DFT results

Calculations on MgAl(HPO$_{4}$)(PO$_{4}$)·2H$_{2}$O (P2$_{1}$, no. 4) with a learned potential, harmonic, at constant volume, on a structure that the potential relaxed and DFT didn't yield a harmonic phonon heat capacity at 298 K calculated with a machine-learned potential of 260 J/(mol K).
Calculations on Ni$_{2}$MnGa (I4/mmm, no. 139) with r2SCAN yield a S$_{vib}$(50 K) of 6.4 J/(mol K), a S$_{vib}$(100 K) of 31.6 J/(mol K), a S$_{vib}$(200 K) of 81.2 J/(mol K), a S$_{vib}$(298 K) of 116.8 J/(mol K), a S$_{vib}$(600 K) of 183.6 J/(mol K) and a S$_{vib}$(1000 K) of 234.0 J/(mol K).